First-principles data

Q: What does r²SCAN give for tetragonal Mg$_{9}$InSn$_{2}$ [P4/mmm, No. 123]?
A: The N(E$_{F}$) with SOC is 0.32 per eV per atom.